Simulation summary

trigonal WMoN₂ (space group P3m1, trigonal); PBE; unit cell volume (4 atoms) 47.54 Å³
monoclinic Cd₂Hg₂Se₃S (space group C2, monoclinic); HSE06; unit cell volume 453.0 Å³; number of formula units Z 2
orthorhombic BiReO₄(TeO₃) (space group Pmn2₁, orthorhombic); r2SCAN; unit cell volume 353.8 Å³; number of formula units Z 2
Ruddlesden-Popper Sr2TiO4 (space group I4/mmm); PBEsol; unit cell volume 188.1 Å³; number of formula units Z 2; volume per atom 13.44 Å³
orthorhombic Y₂CoZn₄Pb₄ (space group Pmm2, orthorhombic); PET-OMat-S (machine-learned potential); unit cell volume (Z = 1) 246.1 Å³
trigonal Ge₃Sn (space group P3m1, trigonal); PBE; unit cell volume (8 atoms) 218.5 Å³; volume per atom 27.31 Å³
monoclinic LuGaO₃ (space group Cm, monoclinic); SCAN; unit cell volume 327.5 Å³; number of formula units Z 4; volume per atom 16.38 Å³
hexagonal zirconium monosulfide (space group P6₃/mmc, hexagonal); r2SCAN; unit cell volume (4 atoms) 70.88 Å³
tetragonal CaMgLaAg (space group P4mm, tetragonal); PET-OMat-S (machine-learned potential); unit cell volume (4 atoms) 116.2 Å³; volume per atom 29.06 Å³
hexagonal TaInS₂ (space group P-6m2, hexagonal); PET-MAD-S 1.6 (machine-learned potential); unit cell volume 83.57 Å³; number of formula units Z 1
Sr3Mn2NiO9 (space group P-3m1); PBEsol; unit cell volume (Z = 1) 161.9 Å³
hexagonal NiCu (space group P-6m2, hexagonal); r2SCAN; unit cell volume 21.79 Å³; number of formula units Z 1
CePdGa6 (space group P4/mmm); PBE; unit cell volume (Z = 1) 152.6 Å³
WMoN2F2 (space group P-6m2); vdW-DF-cx; unit cell volume 71.33 Å³; number of atoms in the cell 6
6H-zinc sulphide; rVV10; unit cell volume (12 atoms) 244.1 Å³
Hg3MgZn3Se7 (space group P1); r2SCAN; unit cell volume 362.8 Å³; number of atoms in the cell 14
Ti5InAl4 (space group P4/mmm); rev-vdW-DF2; unit cell volume 166.9 Å³; number of formula units Z 1
trigonal HgMg₃S₃Se (space group P3m1, trigonal); WC; unit cell volume 197.0 Å³; number of atoms in the cell 8; volume per atom 24.62 Å³
NbWOsB (space group Cmc21); r2SCAN; unit cell volume (16 atoms) 212.3 Å³; volume per atom 13.27 Å³
orthorhombic CeMg₈Ni (space group Immm, orthorhombic); r2SCAN; unit cell volume (40 atoms) 913.6 Å³; volume per atom 22.84 Å³
Ti3MnRu2 (space group P4/mmm); r2SCAN; unit cell volume (Z = 1) 86.46 Å³; volume per atom 14.41 Å³
MgZrO3 (space group C2/m); PBE; unit cell volume (20 atoms) 264.2 Å³
tetragonal V₄CrMn₃ (space group P4/mmm, tetragonal); r2SCAN; unit cell volume 94.04 Å³; number of atoms in the cell 8
monoclinic RbKTl₂BrCl₃ (space group Pm, monoclinic); PET-OMAD-S (machine-learned potential); unit cell volume 266.2 Å³; number of atoms in the cell 8
Y10Pt5Bi (space group P4/nbm); r2SCAN; unit cell volume (Z = 2) 807.7 Å³
tetragonal BaSrCl₂Br₂ (space group P4mm, tetragonal); r2SCAN; unit cell volume 200.4 Å³; number of atoms in the cell 6
triclinic Ba₁₇MnCr₁₂S₃₆ (space group P1, triclinic); HSE06; unit cell volume 1566 Å³; number of formula units Z 1
monoclinic Th₂Tc₃Co (space group C2/m, monoclinic); r2SCAN; unit cell volume (12 atoms) 225.2 Å³
monoclinic Zr₂NiGeSi (space group C2/m, monoclinic); PBEsol; unit cell volume 321.6 Å³; number of formula units Z 4
orthorhombic osmium tetrabromide (space group Pbca, orthorhombic); r²SCAN+rVV10; unit cell volume 1106 Å³; number of formula units Z 8
orthorhombic Cu₂PtAl₃ (space group Cmmm, orthorhombic); HSE06; unit cell volume (Z = 2) 165.6 Å³; volume per atom 13.80 Å³
rhombohedral Mo₁₅Sn₂Se₁₉ (space group R-3c, rhombohedral); r2SCAN; unit cell volume (hexagonal axes) 4832 Å³; number of formula units Z 6; volume per atom 22.37 Å³